First-principles data

Within r2SCAN, tetragonal Fr₃PdF₅ (P4/mbm, #127) is found to have an E_form of -2.4 eV atom⁻¹.
tetragonal Sc₂NbRu₅Si₂ (P4/mbm, #127) was studied in r2SCAN, where its mean ε2 over 800–2500 nm (interband only, no Drude term) equals 15.
VAu8Al2 (Cm) was studied in r2SCAN, where its V 3d electron count per atom (filled states) equals 3.8, its centre of gravity of the occupied V 3d states with respect to the Fermi energy equals -1.43 eV, its Au 5d electron count per atom (filled states) equals 9.7, its centre of gravity of the occupied Au 5d states with respect to the Fermi energy equals -4.94 eV, its Al 3p electron count per atom (filled states) equals 2.5 and its centre of gravity of the occupied Al 3p states with respect to the Fermi energy equals -4.44 eV.
Within r2SCAN, the (100) surface of Gd2Si2O7 (Pnma) (ending in Si over 2 O) is found to have a Δz of surface Si (positive away from the slab center) of -0.41 Å.
Within r2SCAN+U, harmonic, monoclinic AlTiO₂(BO₃) (P2₁/c, #14) is found to have an average vibrational frequency from r2SCAN with a Hubbard U correction of 519 cm⁻¹, a zero-point vibrational energy (ZPVE) calculated with r2SCAN+U of 96.6 meV per atom and an ω_max (r2SCAN+U) of 1333 cm⁻¹.
Within r2SCAN+rVV10, monoclinic Tl₃PuSb₂Se₆ (C2/m, #12) is found to have an opposite-spin valence band edge below the VBM of 0.36 eV and an onset of opposite-spin states above the bottom of the conduction band of 0.02 eV.
Within r2SCAN, orthorhombic gallium(III) oxide (Ga₂O₃) (Cmc2₁, #36) is found to have an electron density-of-states effective mass of 0.35 m₀, a NC (300 K) of 5.2e+18 per cm³, an energy of the next conduction band above the lowest one of 4.07 eV, a valence-band hole effective mass of 8.0 m₀, a m*_DOS,h of 8.1 m₀ and a Nv at 300 K of 5.7e+20 per cm³.
LaPd2GaSi (P4/nmm) was studied in r2SCAN, where its modulus of the gallium nuclear quadrupole coupling e²Qq/h equals 12.8 MHz, its highest nuclear quadrupole resonance frequency of gallium equals 6.38 MHz, its main component Vzz of the EFG tensor at Si equals -0.31 ×10²¹ V/m² and its (Vxx − Vyy)/Vzz at the Si site equals 0.00.
Within r2SCAN + SOC, CsAuSe2S (C2/c) is found to have a hole-band spin splitting of 0.00 meV, a spin-splitting parameter α of the valence band of 0.00 eV Å, a SOC-induced conduction-band spin splitting of 0.00 meV and a SOC-induced spin-splitting parameter α (conduction band) of 0.00 eV Å.
tetragonal Ta₂Te (P4/nmm, #129) was studied in PBEsol + SOC, where its phonon energy ħω below which 50% of the resistivity ρ(77 K) arises equals 11 meV.
Within PET-OMat-S+D3(BJ) (machine-learned potential), 3R-molybdenum disulphide (+3.6% shear, axes [11̄00] and [0001]) is found to have a wavenumber of the lowest-lying optical phonon at the Brillouin zone centre (negative if imaginary) of 282.7 cm⁻¹.
Within r2SCAN, orthorhombic La₃Ru₂In₂ (Pnma, #62) is found to have a theoretical electronic band gap of 0.0 eV.